Simulation summary

A fluorine substitutional on sulfur in digallium trisulfide (Ga2S3) in Imm2, no. 44 (2a site at (0, 0, 0.24)) was studied in DD-RSH-CAM, where its (+1/-1) charge transition level above the VBM equals 2.07 eV, its (+1/-1) charge transition level below the CBM equals 1.08 eV, its (-1/-3) charge transition level above the VBM equals 2.97 eV and its (-1/-3) charge transition level below the CBM equals 0.18 eV.
TiS in P-6m2 was studied in AM05, where its density of states within about 0.4 eV of the Fermi energy equals 0.339 states/eV per atom.
Pt6MnCr in P4/mmm, no. 123 was studied in r2SCAN meta-GGA, where its net magnetic moment μ equals 0.00 μB/atom.
Within r2SCAN+rVV10, HfCu2Ba2Se5 in C2/m, no. 12 is found to have an energy above hull (E_hull) of 0.0 meV per atom, a cohesive energy of 4.80 eV per atom, a theoretical density of 6.58 g/cm^3 and a formation energy E_f calculated with spin–orbit coupling (SOC) of -1.506 eV per atom.
rubidium hydrogen selenate (RbHSeO4) in P212121, no. 19 was studied in HSE06 hybrid DFT, where its calculated bandgap equals 6.01 eV.
Within r2SCAN meta-GGA, Ni3AlGe in P-1 is found to have an E_form of -0.34 eV per atom.
SrNi4C2 in Cmmm was studied in r2SCAN meta-GGA, where its product of resistivity and electron mean free path along the least favourable axis equals 39.7 ×10⁻¹⁶ Ω m².
infinite-layer NiLaO2 was studied in PBE0 (remark: in its own antiferromagnetic order), where its net magnetic moment μ equals 0.00 μB/atom.
Within SevenNet-0 (machine-learned potential), D03 NdMg3 is found to have a wavenumber of the lowest-lying optical phonon at the Brillouin zone centre (negative if imaginary) of 126.4 cm-1.
A chromium substitutional on scandium in Sc3YO6 in P21/m, no. 11 was studied in r2SCAN, against HSE06's band edges, where its EC − ED equals 2.86 eV and its energy separation between the deepest defect level and the nearest band edge equals 1.41 eV.
PtZr5 in P4/mmm, no. 123 was studied in r2SCAN meta-GGA, where its ε2 at 3 eV excluding the intraband (Drude) term equals 14 and its ε2 at 5 eV excluding the intraband (Drude) term equals 11.
AuInPd in F-43m was studied in r2SCAN meta-GGA, where its theoretical density equals 11.14 g/cm^3, its mean nearest-neighbour (NN) spacing equals 2.726 Å, its mean In–neighbor distance (4 nearest neighbors) equals 2.726 Å and its mean Pd–neighbor distance (4 nearest neighbors) equals 2.726 Å.